Simulation summary

[DFT-PBEsol] intermetallic WNb (Pm-3m) (remark: doubtful): mean carrier speed at the Fermi energy = 8.306 10⁵ m/s
[PBEsol+DMFT at 600 K with a fixed double counting] MoMnP (molybdenum manganese phosphide) (P-62m), double counting: fixed, kelvin: 600: magnetic-ion character at the poorer band edge in DMFT, set to 0 if gapless or if a wide band determines the gap = 0.0 %, average long-lived magnetic moment of the Mn atoms from DMFT = 1.1 μ_B
[DFT (r2SCAN)] intermetallic BaPt (Pnma): ΔE_f = -0.84 eV atom⁻¹
[linear response in r2SCAN] fluorite-type AuGa2: electron-phonon coupling constant λ (r2SCAN) = 0.57 [lab value: electron–phonon coupling constant = 0.442 (fluorite, single crystal, by McMillan's formula, from measured Tc, assuming mu* = 0.1)]